Computed values

HgCd3Te4 (P-43m) | DFT (r2SCAN) | net moment 0.00 μB/formula unit
RbZnAlF6 (Imma) | r²SCAN+rVV10 | total spin moment 0.00 μB per formula unit
Y5Al2Bi2 (Cmce) | r²SCAN+rVV10 | total magnetic moment per formula unit 0.91 μB
FeTiSbO6 (P4_2nm) | r²SCAN+U | total spin moment 0.00 μB per formula unit
CaLuNi2P2 (P6_3/mmc) | DFT (r2SCAN) | M_tot per f.u. 0.00 μB
CrGaS2Br2 (Pmm2) | DFT (PBE) (remark: another spin order may be lower) | net magnetic moment 3.0 μB/formula unit
InAsO3 (R3m) | r²SCAN+rVV10 | net magnetic moment 0.00 μB/formula unit
IrSb2 (P-1) | r²SCAN+D4 | magnetic moment per formula unit 0.00 μB
GdNiAl2 (Cmcm) | DFT (r2SCAN) | magnetic moment per formula unit 7.35 μB
Zn2InPSe2 (P3m1) | r²SCAN+rVV10 | total magnetic moment per formula unit 0.00 μB
Ti3MnFe2N (F-43m) | DFT (r2SCAN) | net moment 4.77 μB/formula unit
Mg2CrBi (P4/nmm) | r²SCAN+rVV10 | total magnetic moment 0.00 μB/formula unit
ThSi2-type BaGe2 | DFT (r2SCAN) | total magnetic moment 0.00 μB per formula unit
Sr2CoPd3Al4 (P-4m2) | MS-PBEl (remark: another spin order may be lower) | total spin moment 0.81 μB per formula unit
FeNiB2 (P2/c) | MS2 (remark: another spin order may be lower) | magnetic moment per formula unit 0.59 μB
Hg3Te2Br2 (I2_13) | r²SCAN+rVV10 | total spin moment 0.00 μB/formula unit
CuSiO3 (Pbcm) | r²SCAN+U (remark: the magnetic order is undecided) | net magnetic moment 0.00 μB/formula unit
CsFeNb2O7 (Pmc21) | DFT (r2SCAN) | total spin moment per formula unit 0.00 μB
MnFe6PtN2 (I4/mmm) | DFT (r2SCAN) | total spin moment 20.74 μB per formula unit
NaCa3MnO5 (C2/m) | r²SCAN+U | magnetic moment 0.00 μB per formula unit
Zr3CrAl2C2 (P3m1) | HSEsol (remark: another spin order may be lower) | total magnetic moment 2.16 μB/formula unit
SbICl2F6 (P2/c) | r²SCAN+D4 | net moment 0.00 μB/formula unit
Li2AgPdF6 (P1) | DFT (r2SCAN) | total spin moment 0.00 μB/formula unit
LiErTa (P6_3/mmc) | DFT (PBE) (remark: another spin order may be lower) | magnetic moment per formula unit 2.50 μB